{"compound": "Nb₄ScZrHf₂", "space_group": "Cmm2", "system": "2/2 SL", "method": "vdW-DF2", "formation energy [eV per atom]": 0.09}
{"compound": "EuPO4", "space_group": "P21/c", "system": "neutral Eu interstitial, 24-atom cell", "method": "r2SCAN", "N(E) within ~0.4 eV of EF [states/eV per atom]": 0.556, "spin polarization near the Fermi level [%]": 100, "total spin magnetic moment of the cell [Bohr magnetons]": 33, "maximum spin magnetic moment on a single atom [Bohr magnetons]": 6.489}
{"compound": "Cmcm NiB(010)/P6̄m2 WC(101̄0) stack", "method": "r2SCAN+rVV10", "work of separation W_sep [J m⁻²]": 3.28, "shortest interfacial contact distance [Å]": 2.09, "contact potential difference V_CPD [eV]": -0.312}
{"compound": "CuNa₄KO₂Se", "space_group": "P4/mmm", "system": "ε = +3% along [001], all other strain components zero", "method": "MACE-MPA-0+D3(BJ) (machine-learned potential)", "E_strained − E_unstrained [meV per atom]": 3.673, "uniaxial stress (+ tensile, − compressive) [GPa]": 1.768}
{"compound": "NiCo(PO4)2", "space_group": "P21/m", "method": "r2SCAN+U", "shortest P–O distance [Å]": 1.51, "shortest Ni–O distance [Å]": 1.86, "shortest Co–O distance [Å]": 1.93}
{"compound": "Ba6PtIn2", "space_group": "P21/c", "method": "r2SCAN", "D(EF) [per eV per atom]": 0.57}
{"compound": "PdBaO₂", "space_group": "Pnma", "method": "r2SCAN", "calculated band-gap energy [eV]": 1.89}
{"compound": "Nb₂HfTe₄Se₂", "space_group": "P3m1", "method": "HSE06", "largest absolute integrated magnetization in any Nb atomic sphere [Bohr magnetons]": 0.69}
{"compound": "AlScSi", "space_group": "Pnma", "method": "r2SCAN", "free-carrier plasma frequency [eV]": 2.94, "Fermi-surface rms average of vF [×10⁵ m/s]": 4.39, "ρ0 × λ [×10⁻¹⁶ Ω m²]": 27.5, "ħω_p,min [eV]": 2.39, "Drude plasma energy (maximum over directions) [eV]": 3.40, "ρλ along the most favorable axis [×10⁻¹⁶ Ω m²]": 22.2}
{"compound": "Tl₂Se", "space_group": "P3̄m1", "system": "at the lattice parameters of In₂Se", "method": "SevenNet-0 (machine-learned potential)", "wavenumber of the lowest-lying optical phonon at the Brillouin zone centre (negative if imaginary) [cm⁻¹]": 50.99}
{"compound": "monoclinic AlLi₃F₆", "method": "r2SCAN", "hole eff. mass (c direction) [m_e]": 16}
{"compound": "K₂Se₂", "space_group": "P6̄2m", "system": "conduction electrons", "method": "r2SCAN + SOC", "remark": "The undoped crystal's own electrons and holes change the coefficient by 10 μV/K or more up to 10¹⁸ per cm³ at 900 K, and the second set's often at heavier doping and lower temperature too. Those values hang on the gap, and on giving electrons and holes the same relaxation time. r2SCAN usually makes a gap too narrow. HSE06 gives these bands a gap of 1.54 eV", "max. power factor/τ (Seebeck magnitude ≥ 100 μV/K, T = 300 K) [×10¹⁰ W/(m K² s)]": 19}
{"compound": "NZP-type TlZr₂P₃O₁₂", "system": "at a temperature of 300 K", "method": "r2SCAN", "phonon frequency at which cumulative κ_lat reaches 90% of the total [cm⁻¹]": 342}
{"compound": "R3̄c Ga₂O₃(011̄2)/P2₁/m ZrSe₃(001) stack", "method": "r2SCAN+rVV10", "work of separation W_sep [J m⁻²]": 0.419, "shortest interfacial contact distance [Å]": 2.91, "interface dipole potential [eV]": 0.654}
{"compound": "ZnCu₂SiO₄", "space_group": "C2/m", "method": "r2SCAN", "average of the 6 shortest interatomic distances from the Si site [Å]": 1.818}
{"compound": "Al₃Ba₃Si₂", "space_group": "Cmcm", "method": "r2SCAN", "elastic shear modulus [GPa]": 30.2, "Young's modulus [GPa]": 72.3, "Poisson's ratio (μ)": 0.20, "density [g/cm³]": 3.81, "bulk modulus of elasticity [GPa]": 39.6, "A^U": 0.15}
{"compound": "Ga₂AsP(001)–Ba interface", "method": "r2SCAN", "interface energy E_int [J m⁻²]": -1.76}
{"compound": "Pb₂LiB₅O₁₀", "space_group": "P2₁/m", "method": "r2SCAN", "number of 6s electrons per lead atom in filled states": 1.9, "barycentre of the filled part of the Pb 6s band referenced to the valence band edge Ev [eV]": -5.38, "number of 6p electrons per lead atom in filled states": 0.8, "barycentre of the filled part of the Pb 6p band referenced to the valence band edge Ev [eV]": -2.89, "number of 2p electrons per boron atom in filled states": 1.1, "barycentre of the filled part of the B 2p band referenced to the valence band edge Ev [eV]": -5.46}
{"compound": "Mn₃Nb₂Ge", "space_group": "R3̄m", "method": "r2SCAN", "cell volume per atom [Å³ per atom]": 14.7}
{"compound": "Mg₆SeS₅", "space_group": "C2/m", "method": "r2SCAN", "bulk-to-shear modulus ratio": 1.40, "longitudinal acoustic velocity [km s⁻¹]": 7.15, "transverse acoustic velocity [km s⁻¹]": 4.33, "mean sound speed [km s⁻¹]": 4.78, "Debye temperature [K]": 542, "κL,min [W/m·K]": 1.3}
{"compound": "Sc₆CN₂", "system": "thin (100)-oriented layer, about 14 Å thick, orientation given in the ordered crystal's axes, with gallium in place of the outermost scandium", "method": "PBEsol", "mean distance to the closest neighbouring atom [Å]": 2.104, "thickness between the outermost atoms [Å]": 11.47, "first-neighbor distance from a substitutional site to the film's host atoms [Å]": 1.949}
{"compound": "ZrBr", "space_group": "R3̄m", "system": "conduction electrons", "method": "r2SCAN + SOC", "remark": "The undoped crystal's own electrons and holes change the coefficient by 10 μV/K or more up to 10²¹ per cm³ at 300 K, up to 10²¹ at 600 K and up to 10²¹ at 900 K, and the second set's often at heavier doping and lower temperature too. Those values, of which some even have their sign reversed, hang on the gap, and on giving electrons and holes the same relaxation time. r2SCAN usually makes a gap too narrow. HSE06 gives these bands a gap of 0.13 eV", "thermoelectric power at 600 K and a carrier density of 1e+18 cm⁻³ [μV K⁻¹]": -11, "thermoelectric power at 600 K and a carrier density of 1e+19 cm⁻³ [μV K⁻¹]": -14, "thermoelectric power at 600 K and a carrier density of 1e+20 cm⁻³ [μV K⁻¹]": -40, "thermoelectric power at 600 K and a carrier density of 1e+21 cm⁻³ [μV K⁻¹]": -150}
{"compound": "VTi₅C₃", "space_group": "P31m", "method": "HSE06", "wavenumber of the lowest-lying optical phonon at the Brillouin zone centre (negative if imaginary) [cm⁻¹]": 174.1}
{"compound": "Sr2InTaO6", "space_group": "P21/c", "system": "neutral Sr vacancy, Sr-rich", "method": "r2SCAN", "defect formation energy [eV]": 9.97}